Compound & Symmetry & Functional & ω_p [eV] & RMS Fermi velocity [×10⁵ m/s] & ρ_0λ product [×10⁻¹⁶ Ω m²] & Minimum plasma energy ħω_p [eV] & ħω_p (max) [eV] & ρλ product along the best axis [×10⁻¹⁶ Ω m²] \\
\hline
SmPtP & P-6m2, #187 & r2SCAN & 3.89 & 5.10 & 19.0 & 3.69 & 3.98 & 16.5 \\